Calculated properties

1. CeSbH in P63/mmc: r2SCAN+rVV10 unit cell volume (6 atoms) 120.7 Å³